Y4SbAsTe2 in P2/m / r²SCAN+rVV10 / shear modulus μ: 42.3 GPa / Young modulus: 106 GPa / Poisson coefficient: 0.25 / theoretical density: 5.98 g/cc / incompressibility K: 69.7 GPa / universal anisotropy index A^U: 1.2
RuCoSr2O6 in C2/m / r²SCAN+U / shear modulus μ: 71.2 GPa / Young modulus: 186 GPa / Poisson coefficient: 0.31 / theoretical density: 5.98 g/cc / incompressibility K: 162 GPa / universal anisotropy index A^U: 0.43
double perovskite TiMnLa2O6 / r²SCAN+U / shear modulus μ: 72 GPa / Young modulus: 188 GPa
Sr2H4F13P in P4122 / r²SCAN / shear modulus μ: 16.7 GPa / Young modulus: 43.4 GPa / Poisson coefficient: 0.30 / theoretical density: 3.12 g/cc / incompressibility K: 35.6 GPa / universal anisotropy index A^U: 0.12
Li2NiTiO4 in P2/m / r²SCAN+U / shear modulus μ: 78 GPa / Young modulus: 196 GPa
SrB4O7 in Pmn21 / r²SCAN+rVV10 / shear modulus μ: 134 GPa / Young modulus: 317 GPa
La6CN3F2 in C2/m / r²SCAN / shear modulus μ: 53.2 GPa / Young modulus: 136 GPa / Poisson coefficient: 0.28 / theoretical density: 6.83 g/cc / incompressibility K: 101 GPa / universal anisotropy index A^U: 0.34
Co6LiP4 in P-6m2 / r²SCAN / shear modulus μ: 111 GPa / Young modulus: 284 GPa / Poisson coefficient: 0.27 / theoretical density: 6.67 g/cc / incompressibility K: 209 GPa / universal anisotropy index A^U: 0.14